{"formula": "Al2SnTe", "sg": "I-42d, #122", "case": "temp. 300 K", "xc": "r2SCAN+rVV10", "a-axis lattice thermal conductivity [W m-1 K-1]": 19, "κ_L along b [W m-1 K-1]": 19, "lattice part of the thermal conductivity along c [W m-1 K-1]": 17}
{"formula": "La4Ti3O12", "sg": "R-3", "xc": "r²SCAN", "main Raman peak position [cm-1]": 695, "strongest Raman peak area as % of total spectral area": 24, "scattering efficiency of the most intense Raman band [×10⁻⁹ per cm per sr]": 450, "Raman scattering efficiency integrated over the whole spectrum [×10⁻⁹ per cm per sr]": 1900, "average electronic contribution to the dielectric constant": 5.50}
{"formula": "BaCaAg4Ge4", "sg": "P4/mmm", "case": "1 + 1 superlattice", "xc": "r²SCAN", "electronic density of states near the Fermi level (within about 0.4 eV) [states/eV per atom]": 0.327}
{"formula": "In4Se3S", "sg": "Pm, #6", "case": "freestanding sheet, layer count 2", "xc": "rVV10", "energy of cleavage [J m-2]": 0.33}
{"formula": "Cu3Au-type Ni3Pt(211) surface", "xc": "r²SCAN", "γ_surf [J m-2]": 2.22}
{"formula": "Cs2Ag2CdCl6", "sg": "R-3m", "xc": "r2SCAN+rVV10", "hole effective mass in the ab plane [mₑ]": 1.5, "hole effective mass along the c axis [mₑ]": 22}
{"formula": "CePtIn", "sg": "P-62m", "case": "neutral In-on-Pt antisite (next to 6 Ce and 3 In), 27-atom cell, from the pure elements", "xc": "DFT-LDA", "remark": "doubtful: it includes the strain energy of another functional's geometry", "formation energy [eV]": 1.94}
{"formula": "Sr4Ta2O9", "sg": "P-3c1, #165", "xc": "r2SCAN shifted to the HSE06 gap", "refractive index perpendicular to the c axis at 589 nm": 1.93, "c-axis refractive index at 589 nm": 1.87}
{"formula": "Tb3Cu3Sb4", "sg": "I-43d", "case": "O on Sb's site", "xc": "r2SCAN with HSE06 band edges", "unpaired electron count at charge +1": 0.00, "unpaired electron count at charge 0": 1}
{"formula": "Ag5Al", "sg": "P4/mmm, #123", "xc": "r²SCAN", "remark": "without LO-TO splitting", "ω_max(Γ) [cm-1]": 243}
{"formula": "HfZnPN", "sg": "R-3m", "xc": "HSE", "calculated bandgap energy [eV]": 0.83}
{"formula": "Ag4Cl3Br", "sg": "Pm-3m", "xc": "HSE", "calculated bandgap energy [eV]": 2.09}